Calculated properties

Formula & Space group & Functional & Result \\
\hline
tetragonal NbPdBi & I4/mmm, no. 139 & DFT-r2SCAN & E above hull 33 meV atom⁻¹; atomisation energy per atom 4.48 eV per atom; DOS at the Fermi level 0.78 per eV per atom; bare Sommerfeld coefficient 5.49 mJ/(mol K²); calculated density 11.11 g cm⁻³; formation energy with SOC -0.159 eV per atom \\
Y4Pd3Au & Pmm2 & DFT-r2SCAN & E above hull 0.0 meV atom⁻¹; atomisation energy per atom 4.96 eV per atom; DOS at the Fermi level 0.62 per eV per atom; bare Sommerfeld coefficient 11.76 mJ/(mol K²); calculated density 7.97 g cm⁻³; formation energy with SOC -0.940 eV per atom \\
monoclinic NiAu$_{3}$Zn$_{6}$ & P2$_{1}$/m, no. 11 & DFT-r2SCAN & E above hull 38 meV atom⁻¹; atomisation energy per atom 2.56 eV per atom; DOS at the Fermi level 0.30 per eV per atom; bare Sommerfeld coefficient 7.0 mJ/(mol K²); calculated density 11.89 g cm⁻³; formation energy with SOC -0.192 eV per atom \\
BaSrAu2P2 & P-3m1 & DFT-r2SCAN & E above hull 1 meV atom⁻¹; atomisation energy per atom 3.95 eV per atom; DOS at the Fermi level 0.08 per eV per atom; bare Sommerfeld coefficient 1.08 mJ/(mol K²); calculated density 7.71 g cm⁻³; formation energy with SOC -1.054 eV per atom \\
monoclinic Na$_{2}$MnTe$_{3}$ & C2/m, no. 12 & r2SCAN+rVV10 & E above hull 68 meV atom⁻¹; atomisation energy per atom 2.92 eV per atom; DOS at the Fermi level 0.21 per eV per atom; bare Sommerfeld coefficient 3.00 mJ/(mol K²); calculated density 4.83 g cm⁻³; formation energy with SOC -0.716 eV per atom \\
orthorhombic Ti$_{3}$MoPd & Cmcm, no. 63 & DFT-r2SCAN & E above hull 25 meV atom⁻¹; atomisation energy per atom 5.08 eV per atom; DOS at the Fermi level 0.70 per eV per atom; bare Sommerfeld coefficient 8.30 mJ/(mol K²); calculated density 7.34 g cm⁻³ \\
hexagonal Nb$_{2}$CoZn$_{3}$ & P6$_{3}$/mmc, no. 194 & DFT-r2SCAN & E above hull 58 meV atom⁻¹; atomisation energy per atom 3.82 eV per atom; DOS at the Fermi level 0.64 per eV per atom; bare Sommerfeld coefficient 9.06 mJ/(mol K²); calculated density 8.52 g cm⁻³ \\
orthorhombic VRuIrPt & Pmmm, no. 47 & DFT-r2SCAN & E above hull 13 meV atom⁻¹; atomisation energy per atom 6.38 eV per atom; DOS at the Fermi level 0.43 per eV per atom; bare Sommerfeld coefficient 4.08 mJ/(mol K²); calculated density 16.14 g cm⁻³; formation energy with SOC -0.439 eV per atom \\